Calculated properties

With CHGNet 0.3.0 (machine-learned potential), we obtain for chalcopyrite lithium indium telluride a unit cell volume (Z = 4) of 541.3 Å³ and a volume per atom of 33.83 Å³.

Calculations on Mg4IrCu3 in P4/mmm with r2SCAN-L yield a unit cell volume (8 atoms) of 120.9 Å³.